{"compound": "KTc2O2F9", "space_group": "P2/c", "method": "HSE", "calculated Eg (direct) [eV]": 3.12}
{"compound": "Pb2(C2O4)Cl2", "space_group": "C2/m", "method": "HSE", "calculated Eg (direct) [eV]": 4.37, "calculated Eg^SOC [eV]": 4.10, "calculated min. direct gap (incl. SOC) [eV]": 4.10}
{"compound": "Li3Np2PuSe6", "space_group": "C2/m", "method": "HSE", "calculated Eg (direct) [eV]": 1.59}
{"compound": "Ruddlesden–Popper SrDy2Al2O7", "method": "HSE", "remark": "4f levels left out", "calculated Eg (direct) [eV]": 5.96}